Simulation summary

formula	space group	system	method	remark	result
trigonal BiGaTeO6	P-31c, #163	-	r2SCAN meta-GGA	-	VB1–VB2 splitting 1.10 eV
tetragonal Au4InSn2Bi	I4/mmm, #139	-	r2SCAN meta-GGA	-	electric field gradient (EFG) V_zz at bismuth nuclei 12.2 ×10²¹ V/m²; η_Q(Bi) 0.00; Bi quadrupolar coupling magnitude 125 MHz; max. NQR freq. (Bi) 20.8 MHz
tetragonal Al2SiS	I-42d, #122	at 600 K	r2SCAN meta-GGA	-	Λ_median of heat-carrying phonons 46 nm; median group velocity of heat-carrying phonons 3.7 km s⁻¹; median relaxation time τ of the heat carriers 11 ps
CoP2O6	C2/c	(100) surface, ending in O (out of PO) over half a plane of Co, O, P (out of PO) and O	r2SCAN+U	-	on-site magnetic moment μ of the outermost Co atoms 2.39 μ_B
tetragonal Hf5Fe4Ni	P4/mmm, #123	-	r2SCAN meta-GGA	-	formation energy from the elements -0.19 eV atom⁻¹
rhombohedral BaMn(SO4)2	R-3, #148	at 300 K	r2SCAN+U	-	κ_L,a 2.2 W m⁻¹ K⁻¹; lattice thermal conductivity κ_l in the b direction 2.2 W m⁻¹ K⁻¹; lattice thermal conductivity κ_l in the c direction 1.7 W m⁻¹ K⁻¹
orthorhombic La3MgNi3	Cmcm, #63	-	r2SCAN meta-GGA	-	electric field gradient (EFG) V_zz at magnesium nuclei 2.76 ×10²¹ V/m²; η_Q(Mg) 0.31; Mg quadrupolar coupling magnitude 13.3 MHz; max. NQR freq. (Mg) 3.91 MHz
tetragonal SmGa6	P4/nbm, #125	-	r2SCAN meta-GGA	-	CIELAB lightness L* 83; colour parameter a* 2; b* -1; metric chroma C*_ab 2
B20 CoSi	P213	+3% uniaxial strain along [111], other dimensions held	HISS	-	computed band gap E_g 0.00 eV
Sc2PdCu	P4/mmm	(100) surface, ending in half a plane of Sc over PdCu	r2SCAN meta-GGA	-	directionally averaged tensile surface stress 0.3 N/m
rhombohedral Al4C3	R-3m	Al vacancy, site 6c at 0 0 0.29	r2SCAN with HSE06 band edges	-	full width at half maximum of the emission band at 300 K for hole capture at charge -3 0.42 eV
monoclinic Ca2CuRuO6	P21/c, #14	-	r2SCAN+U	-	magnetization 0.10 T
orthorhombic NiInGaO4	Imma, #74	-	r2SCAN+U	-	B/G ratio 2.44; longitudinal wave speed c_L 6.71 km s⁻¹; transverse wave speed c_T 3.45 km s⁻¹; v_m 3.87 km s⁻¹; Debye temperature (Θ_D) 515 K; theoretical minimum κ_L 1.5 W m⁻¹ K⁻¹
orthorhombic CaAl	Pmmn, #59	-	r2SCAN meta-GGA	-	C_abs/V of a small sphere in water (400–700 nm) 19 μm²/μm³; C_abs/V of a small sphere in water (700–1350 nm) 4.9 μm²/μm³
monoclinic BiScS3	P21/m, #11	p-type carriers	r2SCAN + spin-orbit coupling	The undoped crystal's own electrons and holes change the coefficient by 10 μV/K or more up to 10¹⁸ per cm³ at 900 K, and the second set's often at heavier doping and lower temperature too. Those values hang on the gap, and on giving electrons and holes the same relaxation time. r2SCAN usually makes a gap too narrow. HSE06 gives these bands a gap of 1.39 eV	Seebeck coefficient S at T = 600 K and doping concentration 1e+18 cm⁻³ 600 μV/K; Seebeck coefficient S at T = 600 K and doping concentration 1e+19 cm⁻³ 403 μV/K; Seebeck coefficient S at T = 600 K and doping concentration 1e+20 cm⁻³ 210 μV/K; Seebeck coefficient S at T = 600 K and doping concentration 1e+21 cm⁻³ 50 μV/K
monoclinic Hg4Se3S	Cm, #8	-	DFT (PBEsol)	-	formation energy from the elements -0.20 eV atom⁻¹